First-principles data

- TeO2 (tellurium dioxide) in P212121, nickel incorporated on the tellurium sublattice, dopant: Ni, 25%: PBEsol+SOC total spin magnetic moment of the cell 1.996 μB, largest on-site spin moment 1.499 μB, maximum absolute local orbital moment 0.162 μB
- InGa6P7 in R3m, lead incorporated on the gallium sublattice (site 1 of 6), 1 out of 18: r²SCAN (remark: doubtful) total spin magnetic moment of the cell 0.333 μB, largest on-site spin moment 0.045 μB
- Ni2SiO4 in Fd-3m, Be substituting for Ni, 25% Be: r²SCAN+rVV10 total spin magnetic moment of the cell 6 μB, largest on-site spin moment 1.675 μB
- Sn2PtS3Se3 in P3m1, phosphorus incorporated on the selenium sublattice (site 1 of 3), 1 out of 12: PBEsol+SOC (remark: doubtful: the moment doesn't fit the electron count, so bands are partly filled on this k-mesh) total spin magnetic moment of the cell 0.529 μB, largest on-site spin moment 0.097 μB, maximum absolute local orbital moment 0.007 μB